Simulation summary

formula, symmetry, system, theory, result, lab value
MnFePtNi9, "P4mm, tetragonal", -, DFT (PBE), mass density 9.953 g/cm³; mean nearest-neighbour (NN) spacing 2.513 Å; a-axis lattice constant 3.593 Å; lattice parameter c 10.78 Å; average distance between Fe and its 12 nearest neighbours 2.509 Å; average distance between Mn and its 12 nearest neighbours 2.536 Å, -
ZnO, "F-43m, cubic", +2.4% uniaxial deformation along [110], HSE06@PBE, calculated smallest valence-to-conduction band gap at the same k-point 2.390 eV, "unstrained ZnO (zinc blende, F-43m): band gap 3.27 eV"
KMgP, "P4/nmm, tetragonal", -, r²SCAN+rVV10, volume per atom 24.6 Å³/atom, -
Fe6O5Cl8, "C2/m, monoclinic", -, r²SCAN+U, mass density 2.88 g/cm³, -
Nb2AlC MAX phase, P63/mmc, +1.2% uniaxial strain along [0001], DFT (PBEsol), volume per atom 14.4 Å³/atom, -
RbRhO2, "P63/mmc, hexagonal", -, DFT (PBE), total magnetic moment per atom 0.00 μB/atom, -
La2MgSi2Te2, R-3m, -, r2SCAN meta-GGA, electrical resistivity of a square nanowire 8 nm wide at 300 K (r2SCAN) 48.0 μΩ-cm, -
CaMn4O8, "C2/m, monoclinic", -, r²SCANh, calculated bandgap energy 2.25 eV, -
MnO, "P63/mmc, hexagonal", -, r²SCAN+U+rVV10, ΔEf -1.94 eV atom⁻¹, "MnO (cubic, Fm-3m): formation enthalpy -385 kJ/mol (298 K)"
PrRu2Ge2, "I4/mmm, tetragonal", -, DFT (PBE), mass density 8.64 g/cm³; energy relative to competing phases -94 meV atom⁻¹; density of states at the Fermi energy 0.48 per eV per atom, -
ZrGa2Al, "Fm-3m, cubic", -, AM05, ΔEf -0.08 eV atom⁻¹, -
B2 CoAl, "Pm-3m, cubic", +2.25% uniaxial deformation along [110], SevenNet-l3i5 (machine-learned potential), min. optical phonon freq. at Γ (imag. as negative) 275.5 cm⁻¹, -
KBiTe2, "R-3m, rhombohedral", (0001) in-plane biaxial strain of +1.6%, SevenNet-l3i5 (machine-learned potential), volume per atom 38.7 Å³/atom, -
W2CuAl2, "I4/mmm, tetragonal", -, r2SCAN meta-GGA, calculated bandgap energy 0.00 eV, -
Pb2OS, P21/m, -, r²SCAN+rVV10, minimum optical phonon frequency at q = 0 44 cm⁻¹; top of the phonon spectrum at Γ with the LO–TO correction applied 429 cm⁻¹, -
BeF2, "P41212, tetragonal", -, r²SCAN+rVV10, ΔEf -3.52 eV atom⁻¹, BeF2 (phase not stated): formation enthalpy -1027 kJ/mol (298 K)
LiCuZnS2, P3m1, -, r2SCAN meta-GGA, mass density 3.99 g/cm³; energy relative to competing phases 63 meV atom⁻¹, -
LiSc2RuC4, Immm, -, r2SCAN meta-GGA, ΔEf -0.29 eV atom⁻¹, -
MgGa3, "Pm-3m, cubic", -, r2SCAN meta-GGA, ΔEf -0.04 eV atom⁻¹, -
PtO2, I41/amd, -, HSE06+D3, calculated smallest direct gap 0.84 eV; mass density 10.58 g/cm³; energy relative to competing phases 339 meV atom⁻¹, PtO2 (phase not stated): density 10200 kg/m³ (298 K)
CuO, P42/m, -, r²SCAN+rVV10, mass density 6.68 g/cm³; energy relative to competing phases 51 meV atom⁻¹; cohesive energy Ec 4.24 eV atom⁻¹; density of states at the Fermi energy 0.09 per eV per atom, "CuO (C2/c): cohesive energy 741 kJ/mol (heats of formation); CuO (tenorite, C2/c): density 6.4 g/cm³"
cubic AlP, -, (110) in-plane biaxial strain of -1.6%, PET-OMAD-S (machine-learned potential), min. optical phonon freq. at Γ (imag. as negative) 440.3 cm⁻¹; mean κ_lat (T = 300 K) 86.95 W m⁻¹ K⁻¹; mean κ_lat of the monoisotopic crystal at T = 300 K 86.95 W m⁻¹ K⁻¹, unstrained AlP (F-43m): thermal conductivity 0.9 W/(cm K) (300 K)
RbPbSnTe2Cl, "Pmn21, orthorhombic", -, "a learned potential, on slabs that it relaxed and DFT didn't", "average surface energy of the equilibrium crystal shape from slabs relaxed with a machine-learned potential rather than DFT 0.22 J/m²; relative area of the predominant {hkl} family on the equilibrium crystal shape (ECS), from MLIP-optimized slabs without DFT reoptimization 55 %; Wulff shape flatness (MLIP-relaxed slabs, no DFT relaxation) 2.41; equilibrium morphology elongation (slabs optimised with an ML potential, not with DFT) 1; ECS sphericity from MLFF-relaxed slabs without DFT relaxation 0.78", -
ferruccite (NaBF4), Cmcm, -, DFT (PBEsol), calculated bandgap energy 7.93 eV, -